At the HISS level, CoVO3 (space group Cmcm) shows a maximum site-projected spin moment of 2.660 Bohr magnetons.
At the DFT (r2SCAN) level, Rb3RhO4 (space group I4/mmm, #139) (-3% uniaxial strain along [100]) shows a maximum site-projected spin moment of 0.932 Bohr magnetons, a strain energy per atom of 4.020 meV per atom and a uniaxial stress (+ tensile, − compressive) of -2.103 GPa.
At the hybrid DFT (HSE06) level, Mo2NbTe6 (space group C2/m) (on the lattice of Mo2VTe6) shows a maximum site-projected spin moment of 0.034 Bohr magnetons.